{"formula": "Al₁₇Hf₁₂.₇Si₆.₅O₆₃.₈ glass", "xc": "r2SCAN+rVV10", "remark": "a learned potential made the glass; this method failed its lab check; its conductivities tend to be low", "Allen-Feldman thermal conductivity at 300 K [W/(m K)]": 0.849, "thermal diffusivity at 300 K [mm²/s]": 0.361}
{"formula": "Y-Mg-Ni compound YMg₇Ni₅", "sg": "#44", "xc": "r²SCAN", "wavelength (dip in reflectance) [nm]": 520, "reflectance (dip in reflectance) [%]": 52}
{"formula": "Mn2Ni4GaAl", "sg": "P4/mmm", "xc": "r²SCAN", "density [g/cm³]": 7.64}
{"formula": "titanium tungsten oxide TiWO₅", "sg": "#12", "case": "(100) surface plane", "xc": "HSE06, as a correction to r2SCAN+rVV10", "surface ionisation energy by HSE06 [eV]": 9.95, "surface electron affinity by HSE06 at the most stable face [eV]": 6.89}
{"formula": "Nb-Pd-Al compound Nb₂PdAl₃", "sg": "#194", "xc": "r²SCAN", "permittivity at 633 nm (ε1)": 2.9, "permittivity at 633 nm (ε2)": 23}
{"formula": "C₈H₁₂P₄", "sg": "#2", "xc": "HSE06+BSE", "binding energy of the lowest direct exciton [eV]": 1.565}
{"formula": "half-Heusler LiAlSi(110) on a double perovskite Ca₃WO₆(101̄) substrate", "xc": "r2SCAN+rVV10", "work of separation [J/m²]": 1.65, "shortest distance across [Å]": 1.83, "interface dipole [eV]": 0.79}
{"formula": "thallium palladium chloride TlPdCl₆", "sg": "#12", "xc": "r2SCAN+rVV10", "sizes of spin moments (with spin-orbit coupling, Pd) [μB]": 0.47}